Calculated properties

| Formula | Symmetry | Functional | Remark | Result |
|---|---|---|---|---|
| HfMo<sub>2</sub>TiO<sub>8</sub> (hafnium molybdenum titanium oxide) | P2/m | SCAN | another spin order may be lower | total magnetic moment 4.00 μB/formula unit |
| BaPtIn<sub>2</sub> intermetallic | Cmcm | PBE | - | magnetic moment 0.00 μB/formula unit |
| HfCr4Al3 | P4/mmm | PBEsol | another spin order may be lower | magnetic moment 9.71 μB/formula unit |
| Cu<sub>2</sub>InS<sub>3</sub> (copper indium sulfide) | Fdd2 | r2SCAN | - | total magnetic moment 0.00 μB per formula unit |
| BiSbO2I2 | Cm | r2SCAN | - | net moment per formula unit 0.00 μB |
| Zn<sub>3</sub>Cs<sub>2</sub>N<sub>2</sub>S | P-1 | r2SCAN | - | net magnetic moment per formula unit 0.00 μB |
| LaCaHOCl<sub>2</sub> | P4/nmm | r2SCAN | - | magnetic moment 0.00 μB/formula unit |
| spinel V<sub>2</sub>FeO<sub>4</sub> | - | AM05 | - | magnetic moment 0.09 μB/formula unit |
| Ca<sub>12</sub>CrV<sub>7</sub>O<sub>32</sub> (calcium chromium vanadium oxide) | P1 | r2SCAN | the magnetic order is undecided | magnetic moment per formula unit 1.00 μB |
| Ru<sub>2</sub>CoSi (ruthenium cobalt silicide) | F-43m | optB88-vdW | another spin order may be lower | net magnetic moment per formula unit 2.33 μB |
| Cs<sub>2</sub>Pd<sub>2</sub>RhSe<sub>4</sub> (cesium palladium rhodium selenide) | Fmmm | HSE06 | the magnetic order is undecided | net moment 1.00 μB per formula unit |
| LaRu2C2 | Fddd | r2SCAN | - | total magnetic moment per formula unit 0.00 μB |